{"formula": "BaCa2Se3", "sg": "#164", "case": "T = 300 K", "xc": "r²SCAN+rVV10", "cubic anharmonic force as a percentage of the harmonic force at classical thermal displacements": 19, "percentage share of four-phonon interactions in the scattering of heat-conducting phonons": 10, "wave-like tunneling share of κ_L in percent": 2}
{"formula": "Zn3N2", "sg": "#12", "xc": "PET-MAD-S 1.6 (machine-learned potential)", "lowest zone-centre optic mode frequency (negative when imaginary) [cm-1]": 35.91}